Calculated properties

crystal & space group & system & functional & remark & result & experiment \\
\hline
monoclinic Sc-Pd-Zn compound Sc$_{4}$Pd$_{3}$Zn$_{2}$ & C2/m, No. 12 & - & r2SCAN & - & colour CIELAB (L*) 72; colour CIELAB (a*) 4; colour CIELAB (b*) 3; colour CIELAB (C*) 5 & - \\
trigonal MgSb$_{4}$Te$_{7}$ & P$\bar{3}$m1, No. 164 & - & r²SCAN+rVV10 & - & states at Fermi level with spin-orbit coupling 0.003 per eV per atom & - \\
trigonal Se & - & under uniaxial strain of +0.75% in the [1$\bar{1}$00] direction & rVV10 & doubtful: it relaxed to a cell whose proportions differ from the given one's by over 8%; without LO-TO splitting & highest zone-center phonon 194 cm⁻¹ & unstrained Se (trigonal selenium, P3121): highest zone-centre phonon = 237 cm⁻¹ (single crystal, A1, Raman) \\
monoclinic SrBiO$_{3}$(011) grown on orthorhombic InGaN$_{2}$(100) [wurtzite (11-20)] & - & - & r²SCAN+rVV10 with HSE06 band edges & - & valence offset (film less substrate) -0.0535 eV; conduction offset (film less substrate) -0.558 eV & - \\
hexagonal Y-Au compound Y$_{3}$Au$_{5}$ & P$\bar{6}$2m, No. 189 & - & r2SCAN & - & density of states within about 0.2 eV of the Fermi level 0.545 states/eV per atom & - \\
orthorhombic Re-Al compound ReAl$_{6}$(100) & Cmcm, No. 63 & slab: large & RPBE & - & adsorption energy of Cl by RPBE -1.57 eV; adsorption energy of OH by RPBE -1.33 eV; adsorption energy of Cl less that of OH by RPBE -0.24 eV & - \\
hexagonal HfS$_{2}$ (hafnium sulfide) & P6$_{3}$/mmc, No. 194 & - & r²SCAN and r²SCAN+rVV10 & has imaginary modes & static dielectric constant 22.8 & HfS2 (CdI2 type, P-3m1): static permittivity = 23.1 (in the basal plane, 298 K, from oscillator fit to reflectance, infrared reflectance) \\
cubic BaZr$_{3}$O$_{4}$F$_{6}$ & Fm$\bar{3}$m, No. 225 & - & r2SCAN & - & vibrational free energy (50 K) 59 meV/atom; vibrational free energy (100 K) 58 meV/atom; vibrational free energy (200 K) 49 meV/atom; vibrational free energy (298 K) 32 meV/atom; vibrational free energy (600 K) -58 meV/atom; vibrational free energy (1000 K) -234 meV/atom & - \\
rhombohedral Ag$_{7}$Zr$_{6}$F$_{31}$ (silver zirconium fluoride) & R$\bar{3}$, No. 148 & under uniaxial strain of +1% in the [11$\bar{2}$0] direction & evGW0@r²SCAN & - & calculated band gap 6.31 eV & - \\
tetragonal AgInGeSe$_{4}$ & I$\bar{4}$, No. 82 & - & r2SCAN & signs depend on the cell's orientation & second-harmonic coefficient (d14) 61.0 pm/V; second-harmonic coefficient (d31) -39.2 pm/V & - \\
interface of β-Al$_{0.5}$In$_{0.25}$Ga$_{1.25}$O$_{3}$ with β-Al$_{0.25}$Ga$_{1.75}$O$_{3}$, coherently strained to ($\bar{2}$01)-oriented β-Al$_{0.5}$In$_{0.25}$Ga$_{1.25}$O$_{3}$ & - & - & a dielectric-dependent hybrid + spin-orbit coupling & this method failed a lab check: barrier for holes & hole barrier from the first layer into the second 0.136 eV & - \\
P4/nmm Bi2OS2(001) on P-4m2 InGaAs2(100) [zincblende (110)] & - & - & r²SCAN+rVV10 & - & work of separation 0.50 J/m²; shortest distance across 2.74 Å & - \\
tetragonal La-Cu-In compound La$_{2}$Cu$_{2}$In & P4/mbm, No. 127 & - & r2SCAN & - & states at the Fermi level 0.69 per eV per atom & - \\
WMo3 & P4/mmm & - & r2SCAN & - & states at Fermi level with spin-orbit coupling 0.50 per eV per atom & - \\
monoclinic Sr$_{2}$LaNbO$_{6}$ (strontium lanthanum niobium oxide) & P2$_{1}$/c, No. 14 & - & r2SCAN & - & strongest infrared line 310 cm-1; strongest infrared line's intensity 1445 km/mol; total infrared intensity 12832 km/mol; highest polar longitudinal frequency 672 cm-1 & - \\
Rb2Tl2Se2S & C2/m & - & r²SCAN+rVV10 shifted to the HSE06 gap & - & refractive index at 589 nm (at 53° from a) 0.02; refractive index at 589 nm (at 22° from c) 2.52; refractive index at 589 nm (along b) 3.38 & - \\